DFT-r2SCAN predicts that gamma-lithium metaaluminate has a unit-cell volume (Z = 4) of 166.4 Å³.